First-principles data

V2Ga5 on Ga2AsSb(001); r2SCAN with HSE06 band edges (remark: this method failed its lab check); electron barrier height: 0.19 eV; hole barrier height: 0.22 eV
Pt7Cu on a Si(001) substrate; r2SCAN with HSE06 band edges (remark: this method failed its lab check); electron barrier height: 0.62 eV; hole barrier height: 0.50 eV
In2O3(11−20) (corundum type)/Ni(111) interface; r2SCAN+rVV10 with HSE06 band edges; electron barrier height: -0.27 eV
HfO2(101) (tetragonal zirconia type)/Os(0001) interface; r2SCAN+rVV10 with HSE06 band edges; electron barrier height: 2.81 eV
Tl on an AlP(110) substrate; r2SCAN with HSE06 band edges (remark: this method failed a lab check: a barrier's change between two contacts on one III–V crystal; this method failed a lab check: a barrier's change between two nitrides or other such compounds on Si or Ge); electron barrier height: 0.78 eV; hole barrier height: 1.48 eV
boron replacing silicon at the interface between PtSi(001) and Si(001), 0.84×10¹⁴ per cm²; HSE06 (remark: another sort of site lies lower; an idealized interface; the same calculation in r2SCAN failed its lab check); ΦBn: 1.04 eV; SBH for holes: 0.11 eV
Hf on a CdTe(110) substrate; r2SCAN with HSE06 band edges (remark: this method failed a lab check: a barrier's change between two contacts on one III–V crystal; this method failed a lab check: a barrier's change between two nitrides or other such compounds on Si or Ge); electron barrier height: -0.24 eV; hole barrier height: 1.48 eV
Rh2Ge on N-terminated diamond(001); r2SCAN with HSE06 band edges (remark: this method failed its lab check); electron barrier height: 3.19 eV; hole barrier height: 2.10 eV